| Crystal | Space group | Method | Remark | Lowest optical-branch frequency at the BZ center (negative for an imaginary mode) [cm^-1] |
|---|---|---|---|---|
| SrAgZnGa | R3m | PET-OMat-S (machine-learned potential) | - | 61.95 |
| Hg2Cd2Se3Te | Pm | r2SCAN meta-GGA | - | 18.40 |
| W2MoB2 | P4/mbm | HSE06 hybrid DFT | - | 102.9 |
| BaCuGa | P-6m2 | SevenNet-l3i5 (machine-learned potential) | doubtful: it relaxed to a cell whose proportions differ from the given one's by over 8% | 71.07 |